{"compound": "CaSr3Sb2", "space_group": "Ibam, #72", "method": "r²SCAN+rVV10", "local magnetic moment on Ca [μB]": 0.26, "local magnetic moment on Sb [μB]": 0.03}
{"compound": "ZnInAsTe", "space_group": "R3m", "system": "Eu on In's site", "method": "r²SCAN+rVV10 with HSE06 band edges", "remark": "further charges may be stable", "E_ZPL (hole capture, initial charge -1) [eV]": 0.74, "structural relaxation energy after a defect of charge -1 captures a hole [eV]": 0.07, "peak photon energy emitted if hole capture by the -1 charge state is radiative [eV]": 0.66, "luminescence band width at 300 K for capture of a hole by the defect with charge -1 [eV]": 0.15}
{"compound": "ZnCd2PbSe4", "space_group": "Cm, #8", "method": "N12", "remark": "doubtful: it includes the strain energy of another functional's geometry", "formation energy per atom [eV per atom]": -0.5}
{"compound": "Ti2InYO7", "space_group": "Imma, #74", "method": "r²SCAN+rVV10", "formation energy per atom [eV per atom]": -3.2}
{"compound": "BiRhSe", "space_group": "P213, #198", "system": "at p = 3 GPa", "method": "B3PW91", "computed band gap [eV]": 1.4}
{"compound": "brannerite-type CdV2O6", "space_group": "C2/m", "system": "electrons", "method": "HSE06 + spin-orbit coupling", "thermopower S with 1e+18 carriers/cm³ at 600 K [μV/K]": -811, "thermopower S with 1e+19 carriers/cm³ at 600 K [μV/K]": -613, "thermopower S with 1e+20 carriers/cm³ at 600 K [μV/K]": -415, "thermopower S with 1e+21 carriers/cm³ at 600 K [μV/K]": -222}
{"compound": "defect chalcopyrite HgAl2Se4", "space_group": "I-4", "system": "Al vacancy, site 2b at 0 0 0.5", "method": "r²SCAN with HSE06 band edges", "remark": "further charges may be stable", "triple acceptor level (2-/3-) above E_v [eV]": 1.92, "triple acceptor level (2-/3-) below E_c [eV]": 0.49}
{"compound": "Ti12Zr4CdBa15O48", "space_group": "Cm, #8", "method": "hybrid DFT (HSE06)", "formation energy per atom [eV per atom]": -3.2}
{"compound": "SnAg2BeTe4", "space_group": "Ama2, #40", "method": "DFT (r2SCAN)", "atomic volume [Å^3/atom]": 31}
{"compound": "I4/mmm In(001) grown on Pna21 ZnSiN2(010)", "method": "r²SCAN+rVV10", "remark": "this method failed a lab check: work of separation", "work of separation W_sep [J m⁻²]": 1.05}
{"compound": "nickel(II) selenide", "space_group": "P63/m, #176", "method": "r²SCAN+rVV10", "formation energy per atom [eV per atom]": -0.2, "experimental value": "NiSe (phase not stated): formation enthalpy = -74.9 kJ/mol (298 K)"}
{"compound": "Rb2TeBr4I2", "space_group": "I4/m, #87", "method": "HISS", "remark": "without LO-TO splitting", "highest optical phonon frequency at Γ [cm-1]": 179}